DFT results

crystal  space group  functional  remark  result  lab value
YAlSe3  Cmc2_1, No. 36  r2SCAN+rVV10  -  energy above the ground-state hull 24 meV per atom; cohesive energy 4.81 eV/atom; crystal density 4.27 g/cm³  -
LaCr2AmO6  Pmc2_1, No. 26  r2SCAN+U  -  energy above the ground-state hull 5 meV per atom; crystal density 8.31 g/cm³; formation energy per atom including spin-orbit coupling -3.057 eV/atom  -
CaPb2(BO3)2  C2/m, No. 12  r2SCAN  -  energy above the ground-state hull 34 meV per atom; cohesive energy 5.67 eV/atom; crystal density 6.56 g/cm³; formation energy per atom including spin-orbit coupling -2.231 eV/atom  -
GdAg3Cl6  C2, No. 5  r2SCAN+rVV10  -  energy above the ground-state hull 42 meV per atom; cohesive energy 3.60 eV/atom; crystal density 4.69 g/cm³  -
Na7H5O  Cmcm, No. 63  r2SCAN  -  energy above the ground-state hull 35 meV per atom; cohesive energy 2.20 eV/atom; crystal density 1.66 g/cm³  -
RbSrVSe4  P2_1/m, No. 11  r2SCAN+rVV10  -  energy above the ground-state hull 0.0 meV per atom; cohesive energy 4.07 eV/atom; crystal density 4.24 g/cm³  -
Cs7O2Br3  I4/mmm, No. 139  r2SCAN+rVV10  -  energy above the ground-state hull 57 meV per atom; cohesive energy 2.90 eV/atom; crystal density 4.23 g/cm³  -
ZnBeTe2  P3m1  r2SCAN+rVV10  -  energy above the ground-state hull 34 meV per atom; cohesive energy 3.11 eV/atom; crystal density 5.42 g/cm³; formation energy per atom including spin-orbit coupling -0.453 eV/atom  -
FeC4O4Br2  C2  r2SCAN+U+rVV10  -  energy above the ground-state hull 410 meV per atom; crystal density 2.72 g/cm³  -
BaUSi2O8  Cmcm, No. 63  r2SCAN  -  energy above the ground-state hull 6 meV per atom; cohesive energy 6.52 eV/atom; crystal density 5.19 g/cm³; formation energy per atom including spin-orbit coupling -3.240 eV/atom  -
Cd(SH)Br  P6_3mc, No. 186  r2SCAN+rVV10  -  energy above the ground-state hull 13 meV per atom; cohesive energy 2.70 eV/atom; crystal density 4.34 g/cm³  -
CuInGa4Se8  P-42m, No. 111  r2SCAN+rVV10  -  energy above the ground-state hull 8 meV per atom; cohesive energy 3.54 eV/atom; crystal density 5.35 g/cm³  -
NaV2O4  Pmc2_1, No. 26  r2SCAN+U  -  energy above the ground-state hull 0.0 meV per atom; crystal density 4.42 g/cm³  -
BaSnF4  R-3m, No. 166  r2SCAN  -  energy above the ground-state hull 128 meV per atom; cohesive energy 4.68 eV/atom; crystal density 5.08 g/cm³; formation energy per atom including spin-orbit coupling -3.204 eV/atom  BaSnF4 (tetragonal, P4/nmm): density 5.15 g/cm³ (X-ray density)
EuBr2  P4/n, No. 85  r2SCAN+rVV10  -  energy above the ground-state hull 0.0 meV per atom; cohesive energy 4.12 eV/atom; crystal density 5.65 g/cm³  density 5.44 g/cm³
Fe5Cr(PO4)6  R3, No. 146  r2SCAN+U  -  energy above the ground-state hull 38 meV per atom; crystal density 3.52 g/cm³  -
Sn3Br5F  C2/m, No. 12  r2SCAN+rVV10  -  energy above the ground-state hull 122 meV per atom; cohesive energy 3.06 eV/atom; crystal density 4.46 g/cm³; formation energy per atom including spin-orbit coupling -0.973 eV/atom  -
CaMnO3  Imma, No. 74  r2SCAN+U  -  energy above the ground-state hull 22 meV per atom; crystal density 4.61 g/cm³  -
CsCaDyCl6  P312, No. 149  r2SCAN+rVV10  4f levels left out  energy above the ground-state hull 41 meV per atom; crystal density 2.88 g/cm³  -
Bi3ReO8  I2_13, No. 199  r2SCAN  -  energy above the ground-state hull 0.0 meV per atom; cohesive energy 4.63 eV/atom; crystal density 8.05 g/cm³; formation energy per atom including spin-orbit coupling -1.418 eV/atom  -
TlReO2F4  P-42_1m, No. 113  r2SCAN+rVV10  -  energy above the ground-state hull 23 meV per atom; cohesive energy 4.57 eV/atom; crystal density 5.96 g/cm³; formation energy per atom including spin-orbit coupling -2.086 eV/atom  -
AlCrF6  R-3  r2SCAN+U  -  energy above the ground-state hull 6 meV per atom; crystal density 3.58 g/cm³  -
Pb2ThCl8  Cm, No. 8  r2SCAN+rVV10  -  energy above the ground-state hull 40 meV per atom; cohesive energy 4.03 eV/atom; crystal density 5.22 g/cm³; formation energy per atom including spin-orbit coupling -1.874 eV/atom  -
CdS6I2  C2/m, No. 12  r2SCAN+rVV10  -  energy above the ground-state hull 40 meV per atom; cohesive energy 2.72 eV/atom; crystal density 3.71 g/cm³; formation energy per atom including spin-orbit coupling -0.192 eV/atom  -
Li2(OH)Cl  Pnma  r2SCAN  -  energy above the ground-state hull 2 meV per atom; cohesive energy 3.75 eV/atom; crystal density 1.50 g/cm³  -
RbPbPmCl6  P-31c  r2SCAN+rVV10  4f levels left out  energy above the ground-state hull 75 meV per atom; crystal density 3.48 g/cm³  -
SrCaAuAs  F-43m, No. 216  r2SCAN+rVV10  -  energy above the ground-state hull 81 meV per atom; cohesive energy 3.83 eV/atom; crystal density 6.60 g/cm³; formation energy per atom including spin-orbit coupling -1.059 eV/atom  -
Na2NiFeF7  Imma, No. 74  r2SCAN+U  -  energy above the ground-state hull 2 meV per atom; crystal density 3.54 g/cm³  -
α-Al2O3  R-3c, No. 167  r2SCAN  -  energy above the ground-state hull 0.0 meV per atom; cohesive energy 6.45 eV/atom; crystal density 3.99 g/cm³  cohesive energy 3052 kJ/mol (α, 0 K, from formation enthalpies), density 4 g/cm³ (corundum, ruby)
Mo4O11  Cc, No. 9  r2SCAN+U  -  energy above the ground-state hull 4 meV per atom; crystal density 4.03 g/cm³  -
Cr5Al  Cmmm  r2SCAN  -  energy above the ground-state hull 16 meV per atom; cohesive energy 3.58 eV/atom; crystal density 5.97 g/cm³  -
Mn3Fe3(PO4)4  P21  r2SCAN+U  -  energy above the ground-state hull 11 meV per atom; crystal density 3.83 g/cm³  -